Simulation summary

With r2SCAN, we obtain for tetragonal SrCa3Pd4 intermetallic (space group No. 123) an elastic modulus c11 of 86.8 GPa, an elastic modulus c12 of 37.6 GPa, an elastic modulus c13 of 46.1 GPa, an elastic modulus c33 of 80.1 GPa, an elastic modulus c44 of 22.9 GPa and an elastic modulus c66 of 19.4 GPa.

With r²SCAN+rVV10, we obtain for rhombohedral Na3SmBr6 (sodium samarium bromide) (space group No. 148) an elastic modulus c11 of 25.7 GPa, an elastic modulus c12 of 10.6 GPa, an elastic modulus c13 of 16.8 GPa, an elastic modulus c33 of 38.3 GPa, an elastic modulus c44 of 11.7 GPa and an elastic modulus c14 of -0.6 GPa.